Formula, Symmetry, Method, Result
hexagonal Sn3Ti5O, P6_3/mcm, r2SCAN meta-GGA, volume of the conventional unit cell 299.3 Å³; number of atoms in the cell 18
trigonal ZnCuOS, P3m1, DFT-LDA, volume of the conventional unit cell 55.34 Å³; number of formula units Z 1
monoclinic Sc6Si2Te3Se, C2, r2SCAN meta-GGA, volume of the conventional unit cell 553.7 Å³; number of formula units Z 2; volume per atom 23.07 Å³
orthorhombic Ga2Zn3Ni5, Cmmm, r2SCAN meta-GGA, volume of the conventional unit cell 234.2 Å³; number of atoms in the cell 20
Ir2Cd3, P4132, r2SCAN meta-GGA, volume of the conventional unit cell 351.2 Å³; number of atoms in the cell 20; volume per atom 17.56 Å³
monoclinic Sn2Si3Ge11, Pm, r²SCAN+rVV10, volume of the conventional unit cell (16 atoms) 377.4 Å³; volume per atom 23.59 Å³
monoclinic LiMg5Nb5O21S, Cc, r²SCANh, volume of the conventional unit cell (132 atoms) 1727 Å³; volume per atom 13.08 Å³
cubic FeMn2As, F-43m, DFT (PBEsol), volume of the conventional unit cell 179.1 Å³; number of atoms in the cell 16; volume per atom 11.19 Å³
monoclinic GaB3N2As2, Cm, PBE+D3(BJ), volume of the conventional unit cell (16 atoms) 206.8 Å³; volume per atom 12.92 Å³
hexagonal AlBNAs, P-6m2, PBE+D3(BJ), volume of the conventional unit cell (4 atoms) 59.73 Å³; volume per atom 14.93 Å³
β-TeO2, Pbca, HSE06+D3, volume of the conventional unit cell (24 atoms) 359.8 Å³
tetragonal NiTi2La, P4/mmm, PET-OMat-S (machine-learned potential), volume of the conventional unit cell (Z = 1) 76.18 Å³
orthorhombic AlGaCuTa, Pmmm, PET-MAD-S 1.6 (machine-learned potential), volume of the conventional unit cell (4 atoms) 58.15 Å³
orthorhombic NbMoTaVO8, Cmm2, CHGNet 0.3.0 (machine-learned potential), volume of the conventional unit cell 290.0 Å³; number of atoms in the cell 24; volume per atom 12.09 Å³
triclinic In3CuSe5, P1, r²SCAN+rVV10, volume of the conventional unit cell 240.0 Å³; number of atoms in the cell 9
inverse Heusler CoFe2Si, F-43m, HSEsol, volume of the conventional unit cell 172.4 Å³; number of atoms in the cell 16